| Compound | Space group | Functional | Result |
|---|---|---|---|
| Sr3O(OH)4 | R-3m | vdW-DF-cx | E_form -2.0 eV per atom |
| Nb3Tl2Se6 | R32 | DFT-r2SCAN | theoretical density 7.12 g cm⁻³; E_coh 4.45 eV per atom; electronic density of states at the Fermi level N(E_F) 0.33 per eV per atom |
| WHg2O4 | C2/c | r2SCAN+rVV10 | net spin moment 0.0 μ_B/atom |
| Sr2Mn2BiAs3 | Cm | DFT-r2SCAN | theoretical density 5.95 g cm⁻³; energy relative to the most stable decomposition products 33 meV atom⁻¹; E_coh 3.49 eV per atom; electronic density of states at the Fermi level N(E_F) 0.06 per eV per atom |